| Formula | Symmetry | Functional | Result |
|---|---|---|---|
| SrZrF6 | R-3m | r²SCAN | DOS effective mass md* of the conduction band 10 m0; effective density of states at the conduction band edge at 300 K 7.9e+20 cm⁻³; energy separation between the two lowest conduction bands 0.01 eV; hole effective mass mh* 2.9 m0; hole density-of-states effective mass 3.8 m0; NV (300 K) 1.9e+20 cm⁻³ |
| Pb2PaBr8 | C2/m | r²SCAN+rVV10 | DOS effective mass md* of the conduction band 8.5 m0; effective density of states at the conduction band edge at 300 K 6.2e+20 cm⁻³; energy of the next same-spin conduction band above the lowest conduction band 0.04 eV; ΔE from CBM to opposite-spin CBM 0.21 eV; hole density-of-states effective mass 18 m0; NV (300 K) 2e+21 cm⁻³ |
| BaGe2F6 | C2/c | r²SCAN | DOS effective mass md* of the conduction band 6.5 m0; effective density of states at the conduction band edge at 300 K 4.2e+20 cm⁻³; energy separation between the two lowest conduction bands 0.00 eV; hole effective mass mh* 2.4 m0; hole density-of-states effective mass 2.9 m0; NV (300 K) 1.3e+20 cm⁻³ |
| Ba2Zr3O8 | C2/m | r²SCAN | DOS effective mass md* of the conduction band 2.2 m0; effective density of states at the conduction band edge at 300 K 8.4e+19 cm⁻³; energy separation between the two lowest conduction bands 0.12 eV; hole effective mass mh* 3.5 m0; hole density-of-states effective mass 8.2 m0; NV (300 K) 5.9e+20 cm⁻³ |
| ordered BaW0.5Mo0.5O4 | I-4 | r²SCAN | DOS effective mass md* of the conduction band 5.7 m0; effective density of states at the conduction band edge at 300 K 3.4e+20 cm⁻³; energy separation between the two lowest conduction bands 0.00 eV; hole effective mass mh* 4.5 m0; hole density-of-states effective mass 9.3 m0; NV (300 K) 7.1e+20 cm⁻³ |
| NaCaRhCl6 | P-31c | r²SCAN+rVV10 | DOS effective mass md* of the conduction band 14 m0; effective density of states at the conduction band edge at 300 K 1.3e+21 cm⁻³; energy separation between the two lowest conduction bands 0.00 eV; hole effective mass mh* 5.2 m0; hole density-of-states effective mass 14 m0; NV (300 K) 1.3e+21 cm⁻³ |
| K2PdS8O26 | P-1 | r²SCAN | DOS effective mass md* of the conduction band 20 m0; effective density of states at the conduction band edge at 300 K 2.3e+21 cm⁻³; energy separation between the two lowest conduction bands 2.68 eV; hole density-of-states effective mass 26 m0; NV (300 K) 3.4e+21 cm⁻³; energy offset between the first and second valence bands 0.39 eV |
| K3LaY2Se6 | C2/m | r²SCAN+rVV10 | DOS effective mass md* of the conduction band 1.4 m0; effective density of states at the conduction band edge at 300 K 4.2e+19 cm⁻³; energy separation between the two lowest conduction bands 0.26 eV; hole effective mass mh* 0.84 m0; hole density-of-states effective mass 1.5 m0; NV (300 K) 4.8e+19 cm⁻³ |